| crystal | space group | method | result |
|---|---|---|---|
| Ca₃Fe₂Re₂O₁₂ | P1, No. 1 | r2SCAN+U | volume of the conventional unit cell (19 atoms) 226.9 Å³ |
| KLiZrF6 | F-43m | r²SCAN | volume of the conventional unit cell 535.3 Å³; number of atoms in the cell 36 |
| half-Heusler TiNiSb | - | B3LYP | volume of the conventional unit cell 218.0 Å³; number of formula units Z 4 |
| Hf₂MnRh | Fm-3m, No. 225 | GGA-PBE | volume of the conventional unit cell 265.8 Å³; number of formula units Z 4 |